Simulation summary

When ordered Ta1.5Nb1.5Sn in R32, rhombohedral is calculated with r2SCAN meta-GGA, the energy above hull (E_hull) is 7 meV atom⁻¹, the energy of cohesion is 6.36 eV/atom, the N(EF) is 1.44 per eV per atom, the band-structure Sommerfeld coefficient γ_band is 13.60 mJ/(mol K²), the density is 11.82 g cm⁻³ and the formation energy per atom including spin-orbit coupling is -0.157 eV/atom.

We ran r2SCAN+rVV10 on CaPo in Fm-3m and found that its entropy of lattice vibrations at 50 K is 16.8 J/(mol K), its entropy of lattice vibrations at 100 K is 39.6 J/(mol K), its entropy of lattice vibrations at 200 K is 70.2 J/(mol K), its entropy of lattice vibrations at 298 K is 89.2 J/(mol K), its entropy of lattice vibrations at 600 K is 123.6 J/(mol K) and its entropy of lattice vibrations at 1000 K is 149.0 J/(mol K).